YGa2 (P6/mmm), (10-10) surface, ending in Ga over Y; r²SCAN; outward relaxation of surface Ga atoms relative to the slab center: 0.15 angstrom
trigonal Zn2LaBaGe2(10-11) (P-3m1, #164), top layer a half-occupied layer of La, then Zn; r²SCAN; outward relaxation of surface La atoms relative to the slab center: -0.23 angstrom
orthorhombic UCuKS3(010) (Cmcm, #63), top layer K, then 2 S; r²SCAN; outward relaxation of surface K atoms relative to the slab center: -0.45 angstrom
AuAl (P21/m), (100) surface, ending in Al over Au; r²SCAN; outward relaxation of surface Al atoms relative to the slab center: -0.23 angstrom
SrCaNi(PO4)2 (P-1), (001) surface, ending in Ni over O; r²SCAN+U; outward relaxation of surface Ni atoms relative to the slab center: -0.38 angstrom
monoclinic CsSnCl3 (P21/c), (010) surface, ending in half a plane of Cs over SnCl; r²SCAN+rVV10; outward relaxation of surface Cs atoms relative to the slab center: -0.29 angstrom
TbPt4In (F-43m), (100) surface, ending in half a plane of Tb over 2 Pt; r²SCAN; outward relaxation of surface Tb atoms relative to the slab center: -0.45 angstrom
SrBe13 (Fm-3c), (100) surface, ending in half a plane of Sr over 2 Be; r²SCAN; outward relaxation of surface Sr atoms relative to the slab center: 0.20 angstrom
monoclinic RhPd2Te4(20-1) (C2/m, #12), top layer Te, then Pd; r²SCAN; outward relaxation of surface Te atoms relative to the slab center: -0.03 angstrom
orthorhombic Ni4Zr2ScSi4(121) (Immm, #71), top layer Ni, then Si; r²SCAN; outward relaxation of surface Ni atoms relative to the slab center: -0.25 angstrom
orthorhombic TaAuTe5(010) (Cmcm, #63), top layer Te, then 4 Te; r²SCAN+rVV10; outward relaxation of surface Te atoms relative to the slab center: 0.00 angstrom
cubic In4GeS4(111) (Pa-3, #205), top layer a half-occupied layer of S, then 3 S; r²SCAN; outward relaxation of surface S atoms relative to the slab center: 0.03 angstrom
monoclinic Bi2Se3O10(110) (C2/c, #15), top layer a half-occupied layer of O, then O and Se; r²SCAN; outward relaxation of surface O atoms relative to the slab center: -0.66 angstrom
TlTmTe2 (R-3m), (01-12) surface, ending in Te over TlTm; r²SCAN+rVV10; outward relaxation of surface Te atoms relative to the slab center: 0.01 angstrom
orthorhombic IrTaSi(001) (Pnma, #62), top layer Ir, then Si; r²SCAN; outward relaxation of surface Ir atoms relative to the slab center: -0.22 angstrom
parakeldyshite (ZrNa2Si2O7) (P-1, #2), (001) surface, top layer NaO, then SiO; r²SCAN; outward relaxation of surface O atoms relative to the slab center: 0.06 angstrom; outward relaxation of surface Na atoms relative to the slab center: -0.21 angstrom
TcP3 (Pnma), (100) surface, ending in P over Tc; r²SCAN; outward relaxation of surface P atoms relative to the slab center: -0.02 angstrom
monoclinic Ti4ZrN(100) (C2/c, #15), top layer a half-occupied layer of Zr, then Ti; r²SCAN; outward relaxation of surface Zr atoms relative to the slab center: -0.18 angstrom
orthorhombic CoVB3(001) (Cmcm, #63), top layer CoVB3, then CoVB3; r²SCAN; outward relaxation of surface V atoms relative to the slab center: -0.10 angstrom; outward relaxation of surface Co atoms relative to the slab center: -0.16 angstrom
CdZnO2 (Pna21), (010) surface, ending in O over CdZn; r²SCAN; outward relaxation of surface O atoms relative to the slab center: -0.01 angstrom
orthorhombic PdCuRbF5(011) (Imma, #74), top layer a half-occupied layer of Cu, then RbF2; r²SCAN; outward relaxation of surface Cu atoms relative to the slab center: -0.96 angstrom
tetragonal ScNiSr2PO3(100) (P4/nmm, #129), top layer ScNiSr2PO3, then ScNiSr2PO3; r²SCAN; outward relaxation of surface Ni atoms relative to the slab center: -0.36 angstrom; outward relaxation of surface Sc atoms relative to the slab center: 0.05 angstrom; outward relaxation of surface P atoms relative to the slab center: 0.10 angstrom
CaAs3 (P-1), (010) surface, ending in Ca over 2 As; r²SCAN; outward relaxation of surface Ca atoms relative to the slab center: -0.60 angstrom
orthorhombic PdRhLa(001) (Imma, #74), top layer a half-occupied layer of Rh, then La; r²SCAN; outward relaxation of surface Rh atoms relative to the slab center: -0.24 angstrom